[DFT-r2SCAN] orthorhombic Ga2Ni2La (Fddd): energy above hull = 20 meV/atom, cohesive energy = 4.34 eV/atom, states at Fermi level = 0.70 per eV per atom, unenhanced Sommerfeld coefficient = 8.20 mJ/(mol K²), density = 7.42 g/cm³
[PBEsol+DMFT] MnP-type PdSi (Pnma), at 3 GPa: electronic heat capacity coefficient γ = 1.104 mJ/(mol K²)